First-principles data

HoPd₂Ge₂ (I4/mmm, tetragonal) / r²SCAN / Δ_SC (no 4f moments): 0.17 meV / relative width of the SC gap distribution (4f moments ignored): 48 % / superconducting penetration depth λ_L (4f moments omitted): 44 nm / SC coherence length (4f electrons treated as nonmagnetic): 540 nm / electronic heat capacity coefficient renormalised by electron-phonon coupling: 8.0 mJ/(K² mol of formula units) / electronic density of states N(E_F) for both spin directions: 0.44 per eV per atom
Tb4Rh7Sb6 (Im-3m) / r²SCAN / Δ_SC (no 4f moments): 0.097 meV / superconducting penetration depth λ_L (4f moments omitted): 93 nm / SC coherence length (4f electrons treated as nonmagnetic): 480 nm / electronic heat capacity coefficient renormalised by electron-phonon coupling: 27 mJ/(K² mol of formula units) / electronic density of states N(E_F) for both spin directions: 0.47 per eV per atom / plasma energy ħω_p: 2.6 eV